Q: What does DFT (r2SCAN) give for Sc₇As₂Te₂ in Imm2, orthorhombic?
A: The elongation of the Wulff shape is 1.12, the equilibrium crystal shape (ECS) flatness is 1.136, the relative area of the most exposed facet family in the Wulff construction is 21 %, the average surface energy of the equilibrium crystal shape is 0.98 J/m^2, the 5 nm particle formation energy is -0.895 eV atom⁻¹ and the equilibrium morphology sphericity is 0.95.

Q: What does DFT (r2SCAN) give for Cr2SiB2 in Cmmm?
A: The elongation of the Wulff shape is 1.07, the equilibrium crystal shape (ECS) flatness is 1.09, the relative area of the most exposed facet family in the Wulff construction is 54 %, the average surface energy of the equilibrium crystal shape is 2.28 J/m^2, the 5 nm particle formation energy is -0.161 eV atom⁻¹ and the equilibrium morphology sphericity is 0.91.

Task: estimate the DFT (r2SCAN) result for Hf₃NbO in Pm3̄m, cubic.
Answer: elongation of the Wulff shape 1, equilibrium crystal shape (ECS) flatness 1, relative area of the most exposed facet family in the Wulff construction 34 %, average surface energy of the equilibrium crystal shape 2.00 J/m^2, 5 nm particle formation energy -0.813 eV atom⁻¹ and equilibrium morphology sphericity 0.96

Task: estimate the DFT (r2SCAN) result for L12 TiRh₃.
Answer: elongation of the Wulff shape 1, equilibrium crystal shape (ECS) flatness 1, relative area of the most exposed facet family in the Wulff construction 38 %, average surface energy of the equilibrium crystal shape 2.489 J/m^2, 5 nm particle formation energy -0.403 eV atom⁻¹ and equilibrium morphology sphericity 0.97

Q: What does optB86b-vdW give for HgTe in P3221?
A: The elongation of the Wulff shape is 1.167, the equilibrium crystal shape (ECS) flatness is 1, the relative area of the most exposed facet family in the Wulff construction is 39 %, the average surface energy of the equilibrium crystal shape is 0.32 J/m^2, the 5 nm particle formation energy is 0.004 eV atom⁻¹ and the equilibrium morphology sphericity is 0.94.

Task: estimate the DFT (r2SCAN) result for ScFe₆Al₆ in Immm, orthorhombic.
Answer: elongation of the Wulff shape 1, equilibrium crystal shape (ECS) flatness 1.01, relative area of the most exposed facet family in the Wulff construction 17 %, average surface energy of the equilibrium crystal shape 2.11 J/m^2, 5 nm particle formation energy -0.114 eV atom⁻¹ and equilibrium morphology sphericity 0.96